Calculated properties

With HSE06, we obtain for the Te self-interstitial in Ba$_{4}$Nb$_{2}$TeO$_{12}$ (space group R3m, no. 160) (remark: further charges may be stable) a (2+/0) transition level above the valence band of 3.03 eV and a (2+/0) transition level below the conduction band of 1.40 eV. Calculations on interstitial Ge in BeGeN2 (space group Pna21) with r2SCAN with HSE06 band edges (remark: further charges may be stable) yield an acceptor ionization energy (0/-) of 3.59 eV and a (0/-) acceptor level below the conduction band of 1.44 eV. Calculations on the complex formed by a vacant O site and Nb incorporated on the Hf sublattice in monoclinic HfO$_{2}$ (space group P2$_{1}$/c, no. 14) with r2SCAN yield a (3+/2+) triple donor level above the valence band of 2.29 eV, a (2+/+) double donor level above the valence band of 2.77 eV, a (+/0) donor level above the valence band of 3.20 eV, an acceptor ionization energy (0/-) of 3.86 eV, a (-/2-) double acceptor level above the valence band of 4.50 eV and a (2-/3-) triple acceptor level above the valence band of 4.65 eV. Calculations on N incorporated on the O sublattice in K$_{3}$Cd$_{2}$SbO$_{6}$ (space group C2/m, no. 12) (Wyckoff position 4i (0.27, 0, 0.69)) with HSE06 yield a (+/0) donor level above the valence band of 1.02 eV, a donor ionization energy (+/0) of 2.31 eV, an acceptor ionization energy (0/-) of 2.03 eV and a (0/-) acceptor level below the conduction band of 1.30 eV. With HSE06, we obtain for Li on Sr's site in SrMg2Bi2 (space group P-3m1) an acceptor ionization energy (0/-) of 0.02 eV and a (0/-) acceptor level below the conduction band of 1.10 eV. With r2SCAN with HSE06 band edges, we obtain for Co incorporated on the Ti sublattice in pseudobrookite-type Al$_{2}$TiO$_{5}$ a (-/2-) double acceptor level above the valence band of 3.49 eV and a (-/2-) double acceptor level below the conduction band of 1.26 eV. With r2SCAN with HSE06 band edges, we obtain for Ni on Cu's site in ErCuS2 (space group Pnma) (remark: 4f levels left out) a (+/0) donor level above the valence band of 0.75 eV, a donor ionization energy (+/0) of 1.91 eV, an acceptor ionization energy (0/-) of 1.60 eV and a (0/-) acceptor level below the conduction band of 1.05 eV. With PBE0, we obtain for Ca on Al's site next to a vacancy of Al in wurtzite AlN (space group P63mc) (remark: Ca_Al–v_Al can rearrange into a lower defect) a (2-/3-) triple acceptor level above the valence band of 3.04 eV.